First-principles data

compound & space group & case & theory & remark & result & measured \\
\hline
ThRu$_{3}$C & No. 221 & - & r2SCAN, from the optical spectrum & - & plasma energy of the free electrons 4.79 eV & - \\
zinc-blende AlAs & F-43m & - & DFT (PBEsol) & - & mean lattice thermal conductivity at 300 K 73.16 W/(m K); mean lattice thermal conductivity at 300 K with a single isotope of each element 73.16 W/(m K) & thermal conductivity 0.91 W/(cm K) (zincblende, 300 K) \\
CdCl$_{2}$ & No. 115 & 2D slab, 2 layers & PBE+D3(BJ) & - & cleavage energy 0.19 J/m² & - \\
MnB$_{2}$ & No. 191 & no spin & r2SCAN meta-GGA & - & density 5.78 g/cm³; cohesive energy 5.18 eV/atom; states at Fermi level 1.47 per eV per atom & MnB2 (hexagonal, P6/mmm): density 5.34 g/cm³ (theoretical density from lattice) \\
TiGa$_{2}$ & No. 191 & - & DFT (PBE) & doubtful & net magnetic moment 0.11 μB per atom & - \\
Ag$_{2}$Ga$_{3}$ & No. 164 & - & DFT (PBEsol) & - & density of states within about 0.2 eV of the Fermi level 0.369 states/eV per atom; elastic constant C11 84.21 GPa; elastic constant C12 82.01 GPa; elastic constant C13 66.38 GPa; elastic constant C33 90.31 GPa; elastic constant C44 -1.00 GPa & - \\
B3 BeTe & - & -1% uniaxial strain along [111] & PBE+D3(BJ) & - & hole mass (harmonic mean over directions) 0.268 m_e & - \\
SiGe & No. 166 & - & DFT-LDA & - & calculated smallest direct gap 1.089 eV & - \\
BaSr$_{4}$O$_{5}$ & No. 12 & - & r2SCAN meta-GGA & - & volume 18.0 Å³ per atom & - \\
Ba2Mg4BiAs3 & Cm & - & DFT (PBEsol) & - & transverse speed of sound in a polycrystal 2.538 km/s; elastic Debye temperature 275.0 K; hole mass (harmonic mean over directions) 0.204 m_e & - \\
AuCd-type MoPt & - & +2.25% biaxial strain in the (010) plane & DFT (PBE) & - & density of states within about 0.2 eV of the Fermi level 0.752 states/eV per atom; mean Fermi velocity 3.817 10⁵ m/s; energy relative to the unstrained cell 27.53 meV/atom; mean in-plane stress, positive in tension 12.26 GPa & - \\
Sr$_{4}$SeO$_{3}$ & No. 221 & - & WC & - & volume 20.8 Å³ per atom & - \\